According to r2SCAN, Au2InAl3 (P-4m2) has a volume of 19.4 Å³ per atom.
At the r2SCAN level, Sr2Rh2Zn15 (No. 166) shows a mean Bader charge (Sr) of 1.33 e, a mean Bader charge (Rh) of -0.66 e and a mean Bader charge (Zn) of -0.09 e.
According to r²SCAN+rVV10, (S8)3(AsI3) (No. 160) has a computed least direct gap with spin-orbit coupling of 2.46 eV.
Experiment gives CdCl2 (R-3m) an exciton binding energy of 0.5 eV. At the the Bethe-Salpeter equation (on r²SCAN's bands) level, CdCl2 (No. 136) (gap: HSE06) shows a binding energy of the lowest singlet exciton by the Bethe-Salpeter equation of 0.354 eV, a height of the first bright exciton above the lowest singlet of 345 meV, a separation of the lowest singlet from the first that isn't dark of 345 meV and a height of the lowest singlet exciton above the lowest triplet of 39.6 meV.
At the r²SCAN+U level, Ba4Ta3VO12 (Im-3m) shows a states at Fermi level with spin-orbit coupling of 0.15 per eV per atom.
According to r2SCAN, Ca3Fe2O5Cl2 (No. 139) has a Neel temperature of 627 K, a mean field temperature of 1250 K, a Curie Weiss temperature of -1250 K, a magnon bandwidth of 141 meV and a fastest magnon speed of 51 km/s.
At the r2SCAN level, Ti on Si's site next to interstitial H in beta-Si3N4 (P63/m) (remark: some electrons of Ti_Si–H_i(-3) may be the host's own) shows a binding energy (positive if they attract) (Ti_Si(-2) + H_i(-1) → Ti_Si–H_i(-3)) of -0.04 eV.
According to r2SCAN, Sr2LaIn (No. 99) has a plasma frequency of 2.39 eV, a rms Fermi velocity of 3.27 ×10⁵ m/s, a resistivity times mean free path of 32.9 ×10⁻¹⁶ Ω m², a lowest plasma frequency of 1.33 eV, a highest plasma frequency of 2.77 eV and a resistivity times mean free path along best axis of 26.1 ×10⁻¹⁶ Ω m².